DFT results

compound	space group	functional	number of electrons in occupied 3d states per Ni atom	normalized first moment of the occupied Ni 3d projected density of states about E_F [eV]	number of electrons in occupied 4d states per Pd atom	normalized first moment of the occupied Pd 4d projected density of states about E_F [eV]	number of electrons in occupied 3d states per Zn atom	normalized first moment of the occupied Zn 3d projected density of states about E_F [eV]
Ni-Pd-Zn compound NiPd2Zn9	P-1	r2SCAN meta-GGA	9.1	-1.61	9.6	-3.43	10	-7.79